Simulation summary

* HgSSeZn (R3m): GGA-PBEsol unit-cell volume (hexagonal axes) 285.7 Å³, number of formula units Z 3
* AlAs2GaInP (Cm): MACE-MPA-0 (machine-learned potential) unit-cell volume 292.8 Å³, number of atoms in the cell 12
* Ba2InSbSe5 (Cmc2_1): r2SCAN+D3 unit-cell volume (36 atoms) 1078 Å³, volume per atom 29.94 Å³
* K2O6UW (I4/mmm): r2SCAN+U unit-cell volume (20 atoms) 284.4 Å³
* alpha-Sn (Fd-3m): r2SCAN-L unit-cell volume (8 atoms) 284.9 Å³
* Pt3Sb4Zr3 (I-43d): r2SCAN+rVV10 unit-cell volume (Z = 4) 834.0 Å³
* Cd2Co3 (P4/mmm): SevenNet-0 (machine-learned potential) (remark: doubtful: it relaxed to a cell whose proportions differ from the given one's by over 8%) unit-cell volume 146.9 Å³, number of atoms in the cell 10, volume per atom 14.69 Å³
* PbPu2S6Tl3 (C2/m): r2SCAN+rVV10 unit-cell volume (24 atoms) 646.1 Å³
* CuGa3K2Se6 (C2/c): r²SCAN unit-cell volume 2532 Å³, number of formula units Z 8
* PtTi2 (Immm): GGA-PBE unit-cell volume 100.7 Å³, number of formula units Z 2, volume per atom 16.78 Å³
* B6Fe10Mn12V (F-43m): GGA-PBE unit-cell volume 1151 Å³, number of atoms in the cell 116
* NbWIr6 (P-6m2): PET-OMat-S (machine-learned potential) unit-cell volume (8 atoms) 119.4 Å³
* Mg3Te4Y (Cmmm): GGA-PBEsol unit-cell volume (Z = 2) 429.5 Å³, volume per atom 26.84 Å³
* Sc7Ta2N11 (P4/mmm): r2SCAN+rVV10 unit-cell volume 226.8 Å³, number of atoms in the cell 20, volume per atom 11.34 Å³
* La3Ge2Si2 (C2/m): r²SCAN unit-cell volume 350.7 Å³, number of formula units Z 2
* CuPd2Sn (Fm-3m): MS2 unit-cell volume (Z = 4) 241.9 Å³
* AlLa2Pb2Pt (Imm2): revPBE unit-cell volume 343.0 Å³, number of atoms in the cell 12
* ZnSe (Cmc21): GGA-PBEsol unit-cell volume 179.4 Å³, number of atoms in the cell 8
* Pr2ErIn3Te6 (C2/m): r2SCAN+rVV10 unit-cell volume 827.3 Å³, number of formula units Z 2
* CdCs2Te2 (Ibam): HSE06+D3 unit-cell volume 856.0 Å³, number of atoms in the cell 20
* BeCa2N2 (I4/mmm): r²SCAN unit-cell volume (10 atoms) 144.5 Å³
* ZrTe (P-6m2): r²SCAN unit-cell volume (2 atoms) 48.55 Å³, volume per atom 24.27 Å³
* Au5Rb4 (R-3m): r²SCAN unit-cell volume (hexagonal axes) 1763 Å³, number of formula units Z 6, volume per atom 32.65 Å³
* PSnSr (P4/nmm): r²SCAN unit-cell volume 172.3 Å³, number of formula units Z 2